Computed values

DFT (r2SCAN) gives Ga5PtCo4 [P4/mmm] a net magnetic moment of 0.00 μB/formula unit.

PBEsol+SOC predicts that InCo7 [Fm-3m] (remark: another spin order may be lower) has a net moment per formula unit of 10.80 μB.

DFT (r2SCAN) gives Fe9Se8 [P4mm] a total magnetic moment of 0.00 μB per formula unit.

DFT (r2SCAN) predicts that AcAg2O4 [C2/c] has a magnetic moment per formula unit of 0.00 μB.

DFT (r2SCAN) gives SiSeS [I212121] a total spin moment of 0.00 μB per formula unit.

DFT (r2SCAN) gives Mg2Mn2S3Se [R3m] (remark: not the ground state) a net magnetisation per formula unit of 10.0 μ_B.

DFT (r2SCAN) predicts that Rh3CaSi2 [Imma] has a net magnetic moment of 0.00 μB per formula unit.

r2SCAN+D4 predicts that 1T-TiSe2 [P-3m1] has a total magnetic moment of 0.00 μB per formula unit.

r2SCAN+U gives FeMg4O5 [C2/m] a magnetic moment of 0.00 μB per formula unit.

r2SCAN+U gives Ti3Li5O8 [F222] a net moment per formula unit of 0.00 μB.

DFT (r2SCAN) gives CuSiO3 [Pnma] a magnetic moment of 0.00 μB per formula unit.

rev-vdW-DF2 predicts that Li2B3N3I2 [P321] has a magnetic moment of 0.00 μB per formula unit.

r2SCAN+U predicts that CeMoO4Cl [P21/c] has a total magnetic moment of 1.00 μB per formula unit.

DFT (r2SCAN) predicts that SnTb2S5 [Pbam] (remark: 4f moments left out) has a net magnetic moment of 0.00 μB per formula unit.

DFT (PBEsol) gives Pt2B [P63/mmc] a net magnetic moment of 0.00 μB/formula unit.

DFT-LDA predicts that C5H13Cl3N2Mn [P21] (remark: another spin order may be lower) has a magnetic moment per formula unit of 5.00 μB.

PBE+U predicts that Fe3MnNa4O8 [P2/m] (remark: another spin order may be lower) has a total spin moment of 1.01 μB/formula unit.

DFT (r2SCAN) gives SrRb2GeO4 [Pc] a total magnetic moment of 0.00 μB per formula unit.

r2SCAN+rVV10 predicts that GaLaLi2Se4 [I-42m] has a total magnetic moment of 0.00 μB per formula unit.

rev-vdW-DF2 gives GeBrF3 [Cmc21] a total spin moment per formula unit of 0.00 μB.

r2SCAN+rVV10 gives CaRbAs [P4/nmm] a magnetic moment of 0.00 μB per formula unit.

revPBE predicts that 1T-CrTe2 [P-3m1] has a total spin moment per formula unit of 2.44 μB.

r2SCAN+rVV10 predicts that Sn2CuSb3 [P3m1] has a magnetic moment of 0.00 μB/formula unit.

DFT (r2SCAN) predicts that Ti2H3 [Pn-3m] has a net moment of 0.00 μB/formula unit.